## CdP2 in Pna21
DFT (r2SCAN) results
band edge's slope at 300 K (conduction edge at a fixed lattice): -0.25 meV/K
band edge's zero point shift (conduction edge at a fixed lattice): -45 meV
band edge's shift at 300 K (conduction edge at a fixed lattice): -98 meV

## B-Nb2O5 in C2/c
DFT (r2SCAN) results
band edge's slope at 300 K (valence edge at a fixed lattice): 0.37 meV/K
band edge's zero point shift (valence edge at a fixed lattice): 296 meV
band edge's shift at 300 K (valence edge at a fixed lattice): 360 meV